Computed values

formula & space group & method & result \\
\hline
Y$_3$Rh$_8$Pd & R3m & r²SCAN & unit cell volume (hexagonal axes, Z = 3) 613.4 Å³ \\
NbMoSe$_4$ & Cm & optB88-vdW & unit cell volume 264.6 Å³; number of atoms in the cell 12; volume per atom 22.05 Å³ \\
fcc Pt & - & GFN1-xTB (tight binding) & unit cell volume 69.19 Å³; number of atoms in the cell 4 \\
Ti$_4$CO$_2$N & R$\bar{3}$m & r²SCAN & unit cell volume (hexagonal axes) 236.2 Å³; number of atoms in the cell 24 \\
TiVAs & P$\bar{6}$2m & MACE-MPA-0 (machine-learned potential) & unit cell volume (9 atoms) 131.8 Å³ \\
NiAs-type MnSe & - & HSE06+D3 & unit cell volume (4 atoms) 76.20 Å³ \\
Y$_7$Hg$_2$Te$_2$ & Imm2 & r²SCAN+rVV10 & unit cell volume 631.8 Å³; number of formula units Z 2; volume per atom 28.72 Å³ \\
Ga$_2$Ti$_5$N$_3$ & R$\bar{3}$m & r²SCAN & unit cell volume (hexagonal axes, 30 atoms) 366.3 Å³ \\